compound  space group  case  theory  remark  result
Cs2FeBrF6  I4/mmm  no spin  GGA-PBEsol  doubtful: the cells may differ in a second way, such as a distortion that only some of them made, so their differences needn't come from the stated change  volume 19 Å³ per atom
BaMg5Bi4  P-3m1  Al substitutional on Mg, site 2d at 1/3 2/3 0.2, in the growth that favours it most  r²SCAN+rVV10 with HSE06 band edges  -  formation energy with Fermi level at valence band top (charge +1) 0.07 eV; formation energy with Fermi level at valence band top (charge 0) 0.66 eV
Sc5S2  C2/c  -  r²SCAN  -  elastic constant (C11) 115 GPa; elastic constant (C12) 40.3 GPa; elastic constant (C13) 54.0 GPa; elastic constant (C22) 126 GPa; elastic constant (C23) 57.8 GPa; elastic constant (C33) 150 GPa
C5H6AgN3O2  Fdd2  -  r²SCAN+rVV10  -  hole density of states mass 7.7 m_e; effective density of valence states at 300 K 5.3e+20 per cm³; distance to the next valence band 0.00 eV